DFT results

SbSiTe3 (R-3) by r2SCAN+D4 -> total spin moment 0.00 μB/formula unit
ScUO4 (I41/amd) by DFT (PBEsol) -> total magnetic moment 1.00 μB/formula unit